Task: estimate the r²SCAN result for MgAg5 [C2/m].
Answer: unscreened Drude ħω_p 8.51 eV, energy of the lowest plasmon mode 7.18 eV, localized surface plasmon resonance quality factor −ε1/ε2 at 633 nm 8.1, fraction of incident sunlight absorbed by an opaque specimen 10 %, T_lum (film thickness 10 nm) 56 % and hyperbolic window width 0.00 eV

Task: estimate the r²SCAN result for Ca2MgGa3Al4 [P-4m2].
Answer: unscreened Drude ħω_p 3.88 eV, smallest principal Drude plasma energy ħω_p 1.93 eV, energy of the lowest plasmon mode 13.32 eV, fraction of incident sunlight absorbed by an opaque specimen 41 %, T_lum (film thickness 10 nm) 14 % and hyperbolic window width 0.28 eV